Calculated properties

SrYCuTe2Se (Cmcm) by HSE06+SOC => intrinsic a-axis thermopower at 600 K -159 μV K⁻¹, intrinsic a-axis thermopower at 900 K -141 μV K⁻¹, thermopower S (undoped, b direction, 900 K) 24 μV K⁻¹, Seebeck tensor component S_cc at 900 K without doping -91 μV K⁻¹
BaSb (P-62m) by r²SCAN+SOC (remark: The undoped crystal's own electrons and holes change the coefficient by 10 μV/K or more up to 10¹⁹ per cm³ at 600 K and up to 10²⁰ at 900 K, and the second set's often at heavier doping and lower temperature too. Those values, of which some even have their sign reversed, hang on the gap, and on giving electrons and holes the same relaxation time. r2SCAN usually makes a gap too narrow. HSE06 gives these bands a gap of 0.50 eV) => thermoelectric power of the undoped crystal at 300 K -325 μV K⁻¹, thermoelectric power of the undoped crystal at 600 K -247 μV K⁻¹, thermoelectric power of the undoped crystal at 900 K -238 μV K⁻¹
cadmium selenide (P6_3mc, #186) by r²SCAN+SOC (remark: The undoped crystal's own electrons and holes change the coefficient by 10 μV/K or more up to 10¹⁸ per cm³ at 900 K, and the second set's often at heavier doping and lower temperature too. Those values hang on the gap, and on giving electrons and holes the same relaxation time. r2SCAN usually makes a gap too narrow. HSE06 gives these bands a gap of 1.43 eV) => intrinsic a-axis thermopower at 600 K -664 μV K⁻¹, intrinsic a-axis thermopower at 900 K -442 μV K⁻¹, Seebeck tensor component S_cc at 600 K without doping -676 μV K⁻¹, Seebeck tensor component S_cc at 900 K without doping -470 μV K⁻¹
In3AgSb2Te2 (P-4m2, #115) by r²SCAN+SOC (remark: The undoped crystal's own electrons and holes change the coefficient by 10 μV/K or more up to 10¹⁹ per cm³ at 300 K, up to 10¹⁹ at 600 K and up to 10²⁰ at 900 K, and the second set's often at heavier doping and lower temperature too. Those values, of which some even have their sign reversed, hang on the gap, and on giving electrons and holes the same relaxation time. r2SCAN usually makes a gap too narrow. HSE06 gives these bands a gap of 0.27 eV) => thermoelectric power of the undoped crystal at 300 K -78 μV K⁻¹, thermoelectric power of the undoped crystal at 600 K -72 μV K⁻¹, thermoelectric power of the undoped crystal at 900 K -88 μV K⁻¹